GaBi (space group Pm-3m)
functional: r2SCAN+SOC
volume of the conventional unit cell: 52.00 Å³
number of atoms in the cell: 2
volume per atom: 26.00 Å³

monoclinic Ti5NbC3N3 (space group Cm)
functional: PET-OMat-S (machine-learned potential)
volume of the conventional unit cell: 243.8 Å³
number of atoms in the cell: 24
volume per atom: 10.16 Å³

monoclinic Na5LiO3 (space group C2/m)
functional: GGA-PBE
volume of the conventional unit cell (Z = 4): 508.3 Å³

rhombohedral Sr2CuO2Br (space group R-3m)
functional: optB88-vdW
unit-cell volume (hexagonal axes): 398.8 Å³
number of atoms in the cell: 18

In3Al4As6Sb (space group Imm2)
functional: HSE
volume of the unit cell: 726.4 Å³
number of formula units Z: 2

Ga4Al2NAs5 (space group P3m1)
functional: MACE-MPA-0 (machine-learned potential)
unit cell volume (Z = 1): 259.2 Å³
volume per atom: 21.60 Å³

monoclinic LiHSe (space group Cc)
functional: PET-MAD-S 1.6+D3(BJ) (machine-learned potential)
conventional cell volume: 210.3 Å³
number of atoms in the cell: 12

tetragonal B4NPAs2 (space group P-42m)
functional: PET-OMat-S (machine-learned potential)
unit-cell volume (8 atoms): 89.88 Å³
volume per atom: 11.24 Å³